First-principles data

Ta2RhIrSn2 in Pm / r²SCAN shifted to the HSE06 gap / n(0) 4.02 / electronic dielectric constant 16.2 / optical constant n at 589 nm 5.09 / Δn (long-wavelength limit) 0.002 / birefringence (λ = 589 nm) 0.012 / photon energy at which the direct absorption coefficient reaches 1 μm⁻¹ 2.18 eV
Tl2PbGeS4 in P2_1/c / r²SCAN shifted to the HSE06 gap+SOC / n(0) 2.83 / electronic dielectric constant 8.03 / optical constant n at 589 nm 3.25 / Δn (long-wavelength limit) 0.007 / birefringence (λ = 589 nm) 0.043 / photon energy at which the direct absorption coefficient reaches 1 μm⁻¹ 2.26 eV
CdAl2Te3Se in P1 / r²SCAN+rVV10 shifted to the HSE06 gap / n(0) 2.62 / electronic dielectric constant 6.85 / optical constant n at 589 nm 2.85 / Δn (long-wavelength limit) 0.034 / birefringence (λ = 589 nm) 0.057 / photon energy at which the direct absorption coefficient reaches 1 μm⁻¹ 2.66 eV
BaSn3Te4 in Cmmm / r²SCAN+rVV10 shifted to the HSE06 gap / n(0) 4.56 / electronic dielectric constant 20.8 / optical constant n at 589 nm 4.87 / Δn (long-wavelength limit) 0.154 / birefringence (λ = 589 nm) 0.840 / photon energy at which the direct absorption coefficient reaches 1 μm⁻¹ 0.83 eV